Computed values

hexagonal BN₃Zn₃ (No. 176); PET-MAD, harmonic, on a structure that the potential relaxed and DFT didn't; MLIP-predicted lowest ω_opt(Γ) (< 0 if imaginary): 76 cm⁻¹; ω_max(Γ) (MLIP, no LO-TO splitting): 1161 cm⁻¹; lowest phonon frequency at cell-doubling wavevectors from a machine-learning potential (negative if imaginary): 41 cm⁻¹; frequency of the most unstable phonon mode with a machine-learned interatomic potential (negative, or 0 if all modes are stable): 0 cm⁻¹; phonon ω_max (MLIP): 1214 cm⁻¹; mean phonon frequency ⟨ω⟩ (MLIP): 448 cm⁻¹